Simulation summary

formula & space group & case & theory & result \\
\hline
Zn$_2$Te$_2$O$_7$ & No. 1 & - & r2SCAN & r2SCAN gap without the coupling 2.23 eV \\
L12 ErPt$_3$ & - & - & r2SCAN & vibrational free energy (50 K) 21 meV/atom; vibrational free energy (100 K) 15 meV/atom; vibrational free energy (200 K) -10 meV/atom; vibrational free energy (298 K) -47 meV/atom; vibrational free energy (600 K) -205 meV/atom; vibrational free energy (1000 K) -474 meV/atom \\
Bi2Pt2O7 & Fd-3m & Bi on Pt's site & HSE06 & transition level above valence band (+1/0) 0.84 eV; transition level below conduction band (+1/0) 1.25 eV; transition level above valence band (0/-1) 0.87 eV; transition level below conduction band (0/-1) 1.22 eV \\
half-Heusler YPdSb & - & - & r2SCAN & theoretical least direct gap with spin-orbit coupling 0.94 eV \\